tetragonal CsKMgF4 (I4mm); DFT (r2SCAN); occupation n_5p per Cs atom 5.9; DOS-weighted average of E − E_VBM over occupied Cs 5p states -4.72 eV; occupation n_3p per K atom 6.0; DOS-weighted average of E − E_VBM over occupied K 3p states -10.24 eV; occupation n_2p per F atom 5.8; DOS-weighted average of E − E_VBM over occupied F 2p states -1.14 eV
ZrCu6Zn6 (Immm); DFT (r2SCAN); occupation n_4d per Zr atom 3.6; centre of gravity of the occupied Zr 4d states with respect to the Fermi energy -1.94 eV; occupation n_3d per Cu atom 9.8; centre of gravity of the occupied Cu 3d states with respect to the Fermi energy -3.28 eV; occupation n_3d per Zn atom 10; centre of gravity of the occupied Zn 3d states with respect to the Fermi energy -7.51 eV
Ca5In2Sb6 (Pbam); r2SCAN+rVV10; occupation n_5s per In atom 1.1; DOS-weighted average of E − E_VBM over occupied In 5s states -6.45 eV; occupation n_5p per In atom 2.1; occupation n_5s per Sb atom 1.7; DOS-weighted average of E − E_VBM over occupied Sb 5s states -9.11 eV; occupation n_5p per Sb atom 4.3
hexagonal Sc2Zn3In3 (P-6m2); DFT (r2SCAN); occupation n_3d per Sc atom 2.2; centre of gravity of the occupied Sc 3d states with respect to the Fermi energy -1.79 eV; occupation n_3d per Zn atom 10; centre of gravity of the occupied Zn 3d states with respect to the Fermi energy -7.56 eV; occupation n_5s per In atom 1.2; centre of gravity of the occupied In 5s states with respect to the Fermi energy -6.06 eV
monoclinic Ta6Nb3Pt (P2_1/m); DFT (r2SCAN); occupation n_5d per Ta atom 4.0; centre of gravity of the occupied Ta 5d states with respect to the Fermi energy -1.86 eV; occupation n_4d per Nb atom 4.3; centre of gravity of the occupied Nb 4d states with respect to the Fermi energy -1.78 eV; occupation n_5d per Pt atom 8.7; centre of gravity of the occupied Pt 5d states with respect to the Fermi energy -4.36 eV
tetragonal Ti5CuZn2 (I4/mmm); DFT (r2SCAN); occupation n_3d per Ti atom 3.1; centre of gravity of the occupied Ti 3d states with respect to the Fermi energy -1.37 eV; occupation n_3d per Cu atom 9.6; centre of gravity of the occupied Cu 3d states with respect to the Fermi energy -3.20 eV; occupation n_3d per Zn atom 9.9; centre of gravity of the occupied Zn 3d states with respect to the Fermi energy -7.26 eV
orthorhombic Tl2VBr4 (Pbam); r2SCAN+U+rVV10; occupation n_6s per Tl atom 1.9; DOS-weighted average of E − E_VBM over occupied Tl 6s states -4.78 eV; occupation n_6p per Tl atom 0.9; occupation n_3d per V atom 3.6; DOS-weighted average of E − E_VBM over occupied V 3d states -1.04 eV; occupation n_4p per Br atom 5.4
hexagonal IrNb4S8 (P6_3/mmc); DFT (r2SCAN); occupation n_5d per Ir atom 7.5; centre of gravity of the occupied Ir 5d states with respect to the Fermi energy -3.83 eV; occupation n_4d per Nb atom 4.2; centre of gravity of the occupied Nb 4d states with respect to the Fermi energy -3.35 eV; occupation n_3p per S atom 4.4; centre of gravity of the occupied S 3p states with respect to the Fermi energy -4.21 eV
monoclinic Y6AsP3S2 (C2/m); DFT (r2SCAN); occupation n_4d per Y atom 2.0; occupation n_4s per As atom 1.5; centre of gravity of the occupied As 4s states with respect to the Fermi energy -11.14 eV; occupation n_4p per As atom 4.0; centre of gravity of the occupied As 4p states with respect to the Fermi energy -2.98 eV; occupation n_3p per P atom 4.0
triclinic C13H23N3O3 (P1); r2SCAN+rVV10; occupation n_2p per N atom 3.6; DOS-weighted average of E − E_VBM over occupied N 2p states -4.84 eV
monoclinic La2Pd6As (C2/m); DFT (r2SCAN); occupation n_5d per La atom 2.0; centre of gravity of the occupied La 5d states with respect to the Fermi energy -2.91 eV; occupation n_4f per La atom 0.2; centre of gravity of the occupied La 4f states with respect to the Fermi energy -2.39 eV; occupation n_4d per Pd atom 9.2; centre of gravity of the occupied Pd 4d states with respect to the Fermi energy -3.03 eV
tetragonal TbFe2Si2 (I4/mmm); DFT (r2SCAN); occupation n_5d per Tb atom 2.4; centre of gravity of the occupied Tb 5d states with respect to the Fermi energy -2.86 eV; occupation n_3d per Fe atom 6.8; centre of gravity of the occupied Fe 3d states with respect to the Fermi energy -2.75 eV; occupation n_3p per Si atom 3.1; centre of gravity of the occupied Si 3p states with respect to the Fermi energy -3.42 eV
orthorhombic Ca2GaSbSe5 (Cmc2_1); r2SCAN+rVV10; occupation n_4p per Se atom 4.8; DOS-weighted average of E − E_VBM over occupied Se 4p states -2.74 eV
orthorhombic VMoPt4 (Pmmm); DFT (r2SCAN); occupation n_3d per V atom 3.8; centre of gravity of the occupied V 3d states with respect to the Fermi energy -2.04 eV; occupation n_4d per Mo atom 5.2; centre of gravity of the occupied Mo 4d states with respect to the Fermi energy -3.19 eV; occupation n_5d per Pt atom 8.9; centre of gravity of the occupied Pt 5d states with respect to the Fermi energy -3.98 eV
Li4RhH6 (R-3c); DFT (r2SCAN); occupation n_4d per Rh atom 8.5; centre of gravity of the occupied Rh 4d states with respect to the Fermi energy -4.71 eV; occupation n_1s per H atom 1.3; centre of gravity of the occupied H 1s states with respect to the Fermi energy -6.11 eV
monoclinic La3Cu4Al2 (C2/m); DFT (r2SCAN); occupation n_5d per La atom 2.3; centre of gravity of the occupied La 5d states with respect to the Fermi energy -1.86 eV; occupation n_4f per La atom 0.1; centre of gravity of the occupied La 4f states with respect to the Fermi energy -1.60 eV; occupation n_3d per Cu atom 9.7; centre of gravity of the occupied Cu 3d states with respect to the Fermi energy -3.37 eV
orthorhombic CaPd3Al5 (Cmcm); DFT (r2SCAN); occupation n_4d per Pd atom 9.4; centre of gravity of the occupied Pd 4d states with respect to the Fermi energy -4.01 eV; occupation n_3p per Al atom 2.3; centre of gravity of the occupied Al 3p states with respect to the Fermi energy -3.48 eV
MgRuB (Fddd); DFT (r2SCAN); occupation n_4d per Ru atom 7.5; centre of gravity of the occupied Ru 4d states with respect to the Fermi energy -2.94 eV; occupation n_2p per B atom 2.7; centre of gravity of the occupied B 2p states with respect to the Fermi energy -3.94 eV
orthorhombic TaRhGe (Pnma); DFT (r2SCAN); occupation n_4p per Ge atom 3.0; centre of gravity of the occupied Ge 4p states with respect to the Fermi energy -4.33 eV
orthorhombic ordered Ba0.25Sr0.5Ca0.25Cl2 (Pmmm); r2SCAN+rVV10; occupation n_5p per Ba atom 6.0; DOS-weighted average of E − E_VBM over occupied Ba 5p states -10.35 eV; occupation n_3p per Cl atom 5.8; DOS-weighted average of E − E_VBM over occupied Cl 3p states -1.33 eV
tetragonal Na5Tm4Si4O16F (I-4); DFT (r2SCAN); occupation n_2p per F atom 5.6; DOS-weighted average of E − E_VBM over occupied F 2p states -3.31 eV
LaRhCuGaSn (P4/nmm); DFT (r2SCAN); occupation n_5d per La atom 2.1; centre of gravity of the occupied La 5d states with respect to the Fermi energy -2.35 eV; occupation n_4f per La atom 0.2; centre of gravity of the occupied La 4f states with respect to the Fermi energy -1.64 eV; occupation n_4d per Rh atom 8.5; centre of gravity of the occupied Rh 4d states with respect to the Fermi energy -2.44 eV
orthorhombic ZrFe2GeC (Cmcm); DFT (r2SCAN); occupation n_4p per Ge atom 3.2; centre of gravity of the occupied Ge 4p states with respect to the Fermi energy -3.99 eV; occupation n_2p per C atom 3.4; centre of gravity of the occupied C 2p states with respect to the Fermi energy -4.24 eV
triclinic C12H12BN8Tl (P-1); r2SCAN+rVV10; occupation n_2p per C atom 2.7; DOS-weighted average of E − E_VBM over occupied C 2p states -4.86 eV; occupation n_2p per N atom 3.6; DOS-weighted average of E − E_VBM over occupied N 2p states -4.57 eV; occupation n_1s per H atom 0.7; DOS-weighted average of E − E_VBM over occupied H 1s states -6.59 eV